Computed values

## tetragonal HfO2 (001)/tetragonal PrSF (001)
r²SCAN+rVV10 with HSE06 band edges results
remark: 4f levels left out
ΔEv (HfO2 relative to PrSF): -2.15 eV
ΔEc (HfO2 relative to PrSF): 2.08 eV

## CrB-type YGe [Cmcm], -3.6% uniaxial strain along [100], other dimensions held
DFT (r2SCAN) results
lowest q = 0 optical phonon frequency ν_opt (minus sign if imaginary): 113.7 cm⁻¹

## R-3m MgAl2Se4(0001) on I222 Ag2BaSnS4(010)
r²SCAN+rVV10 results
work of separation per unit area: 0.20 J m-2
shortest interfacial contact distance: 3.57 Å
interface dipole: -0.19 eV

## δ-Ni2Si (001) grown on monoclinic Cu2SiS3 (010)
r²SCAN+rVV10 results
shortest interfacial contact distance: 2.15 Å
interface dipole: -0.44 eV

## BaCaZnAs2 [Cmc21]
WC results
average electron effective mass: 0.28 m₀

## gallium iridium sulfide (GaIrS) [Pmn2_1]
DFT (r2SCAN) results
effective hole mass along the crystallographic c axis: 0.26 m₀
a-axis hole effective mass: 0.67 m₀
hole eff. mass (b direction): 0.88 m₀

## YAG (YAG), calculated at 300 K
DFT (r2SCAN) results
median mean free path of heat carriers: 180 nm
median vg of heat-carrying phonons: 4.7 km/s
median lifetime of heat-carrying phonons: 26 ps

## intermetallic Au7Al5 [C2/m]
DFT (r2SCAN) results
elastic constant C44: 25.1 GPa
elastic constant C55: 19.8 GPa
elastic constant C66: 41.7 GPa
elastic constant C15: -0.5 GPa
elastic constant C25: 9.3 GPa
elastic constant C35: 13.1 GPa

## K2SbF6 [P4_2/mnm]
r²SCAN shifted to the HSE06 gap results
refractive index in the long-wavelength limit: 1.49
optical dielectric constant: 2.22
refractive index at 589 nm: 1.39
long-wavelength birefringence: 0.015
optical anisotropy Δn (589 nm): 0.047
photon energy at which the direct absorption coefficient reaches 1 μm⁻¹: 1.65 eV

## potassium tungsten phosphide (K6WP4) [P6_3mc]
r²SCAN+rVV10 results
energy above the hull (EAH): 0.0 meV per atom
cohesive energy of the solid: 3.11 eV/atom
mass density: 2.64 g cm⁻³
ΔHf (incl. SOC): -0.549 eV/atom

## Mg4HgS5 [R3m]
DFT (r2SCAN) results
VB1–VB2 splitting: 0.00 eV

## trigonal CaMg2N2 (10-11) grown on hexagonal BeO (10-10)
r²SCAN+rVV10 results
work of separation per unit area: 0.87 J m-2
shortest interfacial contact distance: 1.61 Å
interface dipole: -0.80 eV

## NiCu2Al [I4/mmm]
hybrid DFT (HSE06) results
remark: without LO-TO splitting
ω_max(Γ): 287 cm⁻¹

## trigonal holmium trihydride
hybrid DFT (HSE06) results
remark: 4f levels left out
calculated minimum direct band gap: 0.18 eV

## scandium aluminum nitride (ScAl2N3) [Cmc2_1]
DFT-PBEsol results
lowest q = 0 optical phonon frequency ν_opt (minus sign if imaginary): 107.2 cm⁻¹
direction-averaged lattice contribution to the thermal conductivity at room temperature: 59.85 W/m·K
average κL at room temperature (isotopically pure): 59.88 W/m·K

## Li4CuNBrCl [Imm2], +1% (010) biaxial strain, out-of-plane dimension fixed
WC results
strain energy per atom: 1.278 meV per atom
average in-plane stress (tensile positive): 1.220 GPa